When B4PAsSb2 (space group Pmm2) (at 4 GPa) is calculated with HSE06, the longest distance from P to its first shell of neighbours is 2.028 Å and the change in volume is -2.858 %.